Calculated properties

AgFeCr₄Se₈ (F4̄3m, no. 216); r2SCAN meta-GGA; site moments (Ag): -0.06 μB; site moments (Fe): -3.58 μB; site moments (Cr): 2.88 μB
Nb2Fe5AlB2 (P4/mbm); r2SCAN meta-GGA; site moments (Nb): -0.06 μB
Cr₂MnFeN (P4/mmm, no. 123); r2SCAN meta-GGA; site moments (Cr): -2.05 μB; site moments (Mn): 3.76 μB; site moments (Fe): 1.93 μB; site moments (N): 0.16 μB
KCaCrO₄ (P2₁/m, no. 11); r2SCAN+U; site moments (Cr): 0.76 μB